Calculated properties

With r2SCAN+SOC, we obtain for U₃NiNa₄N₈ [C2/m] a spin-splitting energy ΔE (VB) of 0.00 meV, a k-linear spin-splitting coefficient of the valence band of 0.00 eV Å, a SOC-induced conduction-band spin splitting of 0.00 meV and a spin-splitting coefficient α for conduction electrons of 0.00 eV Å. Calculations on TlK₄Cl₅ [I4/m] with r2SCAN+SOC yield a spin-splitting energy ΔE (VB) of 0.00 meV, a k-linear spin-splitting coefficient of the valence band of 0.00 eV Å, a SOC-induced conduction-band spin splitting of 0.00 meV and a spin-splitting coefficient α for conduction electrons of 0.00 eV Å. With r2SCAN+SOC, we obtain for Ca₇Ge₂NbN₉ [P2₁/m] a spin-splitting energy ΔE (VB) of 0.00 meV, a k-linear spin-splitting coefficient of the valence band of 0.00 eV Å, a SOC-induced conduction-band spin splitting of 0.00 meV and a spin-splitting coefficient α for conduction electrons of 0.00 eV Å. With r2SCAN+SOC, we obtain for GaIn₂F₅ [C2/c] a spin-splitting energy ΔE (VB) of 0.00 meV, a k-linear spin-splitting coefficient of the valence band of 0.00 eV Å, a SOC-induced conduction-band spin splitting of 0.00 meV and a spin-splitting coefficient α for conduction electrons of 0.00 eV Å.